Computed values

PBEsol+DMFT predicts that a neutral Cs vacancy defect in cesium indium chromium iodide Cs2InCrI6 in #225 (40-atom supercell) (remark: not the ground state) has a max. long-lived d moment (PM state) of 3.957 Bohr magnetons and a largest instantaneous d-shell moment m_inst of 4.092 Bohr magnetons. PBEsol+DMFT gives MnCo2Sn3 intermetallic in #65 (+2% (100) biaxial strain, out-of-plane dimension fixed) a max. long-lived d moment (PM state) of 3.087 Bohr magnetons and a largest instantaneous d-shell moment m_inst of 3.315 Bohr magnetons. PBEsol+DMFT gives the niobium iridium silicide NbIrSi in #216 a max. long-lived d moment (PM state) of 0.050 Bohr magnetons and a largest instantaneous d-shell moment m_inst of 1.683 Bohr magnetons. PBEsol+DMFT predicts that Nb2Mn3Al intermetallic in #65 has a max. long-lived d moment (PM state) of 1.069 Bohr magnetons, a largest instantaneous d-shell moment m_inst of 2.260 Bohr magnetons and a quasiparticle mass enhancement of 2.155. PBEsol+DMFT predicts that Fe4Co4PtNi intermetallic in #38 has a max. long-lived d moment (PM state) of 2.079 Bohr magnetons and a largest instantaneous d-shell moment m_inst of 2.511 Bohr magnetons. PBEsol+DMFT gives a neutral In vacancy in Ti3In in Pm-3n (32-atom cell) a max. long-lived d moment (PM state) of 0.329 Bohr magnetons and a largest instantaneous d-shell moment m_inst of 1.703 Bohr magnetons. PBEsol+DMFT predicts that TiAlCo4 in F-43m has a max. long-lived d moment (PM state) of 0.336 Bohr magnetons, a largest instantaneous d-shell moment m_inst of 1.623 Bohr magnetons and a quasiparticle mass enhancement of 1.578. PBEsol+DMFT gives CoSn4 intermetallic in #68 (cell parameters taken from AuSn4) a max. long-lived d moment (PM state) of 0.213 Bohr magnetons, a largest instantaneous d-shell moment m_inst of 1.416 Bohr magnetons and a quasiparticle mass enhancement of 1.241. PBEsol+DMFT gives the copper manganese tungsten selenide Cu6MnWSe8 in #115 a max. long-lived d moment (PM state) of 3.747 Bohr magnetons and a largest instantaneous d-shell moment m_inst of 3.944 Bohr magnetons. PBEsol+DMFT gives FeRhAu intermetallic in #129 a max. long-lived d moment (PM state) of 2.481 Bohr magnetons and a largest instantaneous d-shell moment m_inst of 2.748 Bohr magnetons. PBEsol+DMFT predicts that Ir at the Fe position (next to 2 Fe and 6 Si) in diiron silicide in #164 (site fraction 1/24) has a max. long-lived d moment (PM state) of 2.325 Bohr magnetons and a largest instantaneous d-shell moment m_inst of 2.591 Bohr magnetons. PBEsol+DMFT gives the manganese cobalt boride Mn2CoB2 in #65 a max. long-lived d moment (PM state) of 1.732 Bohr magnetons and a largest instantaneous d-shell moment m_inst of 2.516 Bohr magnetons. PBEsol+DMFT gives the strontium ruthenium oxide Sr3RuO6 in #12 (ε_[100] = -0.5%, uniaxial) a max. long-lived d moment (PM state) of 1.448 Bohr magnetons and a largest instantaneous d-shell moment m_inst of 2.106 Bohr magnetons. PBEsol+DMFT gives the (010) surface plane of V2Pt3Pd intermetallic in #65 (11.4 Å thick film) a max. long-lived d moment (PM state) of 2.176 Bohr magnetons and a largest instantaneous d-shell moment m_inst of 2.691 Bohr magnetons. PBEsol+DMFT predicts that ZrNiGe in Pnma has a max. long-lived d moment (PM state) of 0.038 Bohr magnetons, a largest instantaneous d-shell moment m_inst of 1.014 Bohr magnetons and a quasiparticle mass enhancement of 1.172. PBEsol+DMFT gives 3R-Nb2CS2 (ε_[11-20] = -1.6%, uniaxial) a max. long-lived d moment (PM state) of 0.000 Bohr magnetons, a largest instantaneous d-shell moment m_inst of 1.659 Bohr magnetons and a quasiparticle mass enhancement of 1.045.